Computed values

monoclinic zirconium oxide, Ge_Zr–N_O pair | HSE06 (remark: Ge_Zr–N_O(+5) has rearranged away from the named sites) | E_b (energy cost of separating the pair) for Ge_Zr⁰ + N_O⁺⁵ ⇌ (Ge_Zr–N_O)⁺⁵: 1.61 eV
Y3Cu4Si4 (Immm), (100) surface, ending in Y3Cu4Si4 over Y3Cu4Si4 | r²SCAN | WF: 4.1 eV
rhombohedral ZnHfPN (R3̄m) | HSE06 + SOC | intrinsic S at T = 600 K (DOS scattering model): 546 μV/K | intrinsic S at T = 900 K (DOS scattering model): 352 μV/K
Na2TlSbF6 (R3) | r²SCAN | VB1–VB2 splitting: 0.54 eV
magnesium titanate (0001) on a potassium lanthanum sulfide (0001) substrate | r2SCAN+rVV10 with HSE06 band edges | valence-band offset (film minus the substrate): -1.26 eV | conduction-band offset (film minus the substrate): 0.56 eV
monoclinic BiAg₃Y₂Se₆ (C2/m) | r²SCAN | B/G ratio: 3.43 | longitudinal wave speed c_L: 3.55 km/s | shear wave velocity: 1.63 km/s | mean sound speed: 1.83 km/s | Debye temperature (Θ_D): 188 K | minimal lattice thermal conductivity (k_min): 0.45 W/m·K
hexagonal Mo₂P₃ (P6̄m2) | r²SCAN | Mo 4d PDOS at E_F (states/eV/Mo atom): 0.35 | P 3p PDOS at E_F (states/eV/P atom): 0.040
Pd4CuGaP (P4/mmm) | r²SCAN | first-neighbor distance r(Pd–P): 2.44 Å | first-neighbor distance r(Pd–Cu): 2.68 Å | first-neighbor distance r(Pd–Ga): 2.68 Å
cubic Mo₃V (Fm3̄m), at 5 GPa | LDA | N(E) within ~0.2 eV of E_F: 0.539 states/eV per atom | average v_F: 6.446 10⁵ m/s
Na7Al2Sb5 (P21/m) | HSE06 | theoretical E_gap: 0.8 eV
orthorhombic PdBa₂H₄ (Pnma), hole carriers | r2SCAN + SOC | Seebeck coefficient at 300 K and a carrier concentration of 1e+18 cm⁻³: 643 μV/K | Seebeck coefficient at 300 K and a carrier concentration of 1e+19 cm⁻³: 445 μV/K | Seebeck coefficient at 300 K and a carrier concentration of 1e+20 cm⁻³: 255 μV/K | Seebeck coefficient at 300 K and a carrier concentration of 1e+21 cm⁻³: 98 μV/K
YAg5 (C2/m) | r²SCAN | EFG V_zz (Y): -3.51 ×10²¹ V/m² | asymmetry parameter of the electric field gradient at Y: 0.59
orthorhombic In₃SbS₂ (Pmn2₁) | r2SCAN+rVV10 | mean atomic volume: 25 Å³ per atom
rhombohedral Ti₄GaSe₈ (R3̄m) | r²SCAN | first-neighbor distance r(Ti–Se): 2.56 Å | first-neighbor distance r(Ga–Se): 2.77 Å
orthorhombic HfSm₂S₅ (Pnma) | r²SCAN (remark: 4f levels left out) | ΔE_hull: 0.0 meV/atom | crystal density: 6.35 g/cc | ΔE_f with SOC: -2.190 eV per atom; vs lab value: density = 6.45 g/cm³ (orthorhombic)
monoclinic Au₂Pt₃Pd₄ (C2/m) | r²SCAN | Pd 4d PDOS at E_F (states/eV/Pd atom): 1.32 | Pt 5d PDOS at E_F (states/eV/Pt atom): 1.50 | Au 5d PDOS at E_F (states/eV/Au atom): 0.26